| Compound | Space group | Functional | Result |
|---|---|---|---|
| Ca2CuAsO4 | P4/mmm, tetragonal | MACE-MPA-0 (machine-learned potential) | unit cell volume 105.9 Å³; number of formula units Z 1 |
| MgZnO2 | Pmc21, orthorhombic | CHGNet 0.3.0 (machine-learned potential) | cell volume V 98.69 Å³; number of formula units Z 2 |
| Ti2FeRh5B2 | P4/mbm | DFT (r2SCAN) | cell volume V (Z = 2) 250.8 Å³ |
| Cs3HgCl5 | I4/mcm, tetragonal | DFT (r2SCAN) | conventional cell volume 1306 Å³; number of formula units Z 4 |
| RhPbBi | Ima2 | DFT (PBEsol) | conventional cell volume 266.7 Å³; number of formula units Z 4 |
| lead metasilicate | Cmcm, orthorhombic | PBE+D3(BJ) | cell volume 224.1 Å³; number of formula units Z 4 |
| RaAl2Se4 | C2, monoclinic | HSEsol | unit-cell volume 456.1 Å³; number of atoms in the cell 14 |
| InGaAlP3 | P3m1, trigonal | DFT (PBEsol) | unit-cell volume (Z = 1) 131.5 Å³ |
| Mo3Fe3AlGe | Pm, monoclinic | DFT (PBE) | unit-cell volume (Z = 1) 111.6 Å³ |
| EuB2O3F2 | Pnma, orthorhombic | DFT (r2SCAN) | unit cell volume 312.3 Å³; number of atoms in the cell 32 |
| PtTe4 | C2/m, monoclinic | r2SCAN+D4 | volume of the conventional unit cell (10 atoms) 311.8 Å³; volume per atom 31.18 Å³ |
| GeSb2Se2Te2 | I-4m2, tetragonal | DFT (LDA) | cell volume (Z = 2) 378.7 Å³ |
| C6Cl2F4 | C2/m, monoclinic | r2SCAN+rVV10 | unit cell volume (Z = 2) 329.5 Å³ |
| ScCu2 | I4/mmm, tetragonal | PET-MAD-S 1.6 (machine-learned potential) | unit cell volume (6 atoms) 89.52 Å³ |
| WSi15N32 | R-3 | DFT (r2SCAN) | unit cell volume (hexagonal axes, Z = 3) 1081 Å³ |
| TaRh2Zn | I4/mmm, tetragonal | PET-OMat-S (machine-learned potential) | unit-cell volume 119.1 Å³; number of formula units Z 2 |